Simulation summary

- LiScTiB6 (lithium scandium titanium boride) (P6mm): r²SCAN net moment 0.00 μB/atom
- Fe-Ir-Al compound FeIr3Al4 (I4/mmm): r²SCAN net moment 0.00 μB/atom
- YGe (yttrium germanide) (I4_1/amd): r²SCAN net moment 0.08 μB/atom
- pentavanadium octasulfide (V5S8) (P312): r²SCAN+rVV10 net moment 0.00 μB/atom
- Ba4Ir3O10 (barium iridium oxide) (P2_1/c): r²SCAN net moment 0.06 μB/atom
- Ba3B2S6 (C2/c): r²SCAN net moment 0.00 μB/atom
- Mo7TeBr16Cl8 (Cm): r²SCAN+U+rVV10 (remark: the magnetic order is undecided) net moment 0.06 μB/atom
- NaMgCdAlTe4 (I-4): HSE net moment 0.00 μB/atom
- Ba7ScHf6O20(OH) (P1): r²SCAN net moment 0.00 μB/atom
- antiperovskite tetracobalt nitride, +0.75% biaxial strain in the (001) plane: GAM net moment 1.38 μB/atom
- Mn2Ni3Cu (P4/mmm), on the lattice of Mn2Pd3Cu: LDA net moment 0.00 μB/atom
- ScTi4N6 (scandium titanium nitride) (C2/m): r²SCAN net moment 0.00 μB/atom